First-principles data

According to MACE-MPA-0+D3(BJ) (machine-learned potential), AgAlTe2 in I-42d has a cell volume V (Z = 4) of 483.3 Å³.
According to DFT-r2SCAN, Nb4H5 in No. 215 has a unit cell volume of 88.83 Å³ and a number of atoms in the cell of 9.
According to DFT (LDA), CrRuFeAl in No. 216 has a unit-cell volume of 186.6 Å³, a number of atoms in the cell of 16 and a volume per atom of 11.66 Å³.
At the DFT-r2SCAN level, B3AlSb4 in Amm2 shows a volume of the unit cell (16 atoms) of 336.5 Å³ and a volume per atom of 21.03 Å³.
At the r2SCANh level, BeZnP4 in No. 76 shows a unit-cell volume of 431.0 Å³ and a number of atoms in the cell of 24.
According to r2SCAN+SOC, CaNi2As2 in No. 164 has a cell volume V (Z = 1) of 89.33 Å³.
At the PET-OMat-S (machine-learned potential) level, Cu12Si5 in No. 155 shows a cell volume (hexagonal axes) of 629.5 Å³, a number of atoms in the cell of 51 and a volume per atom of 12.34 Å³.
According to PET-MAD-S 1.6 (machine-learned potential), Zn2GeSiN4 in No. 4 has a cell volume of 172.8 Å³ and a number of formula units Z of 2.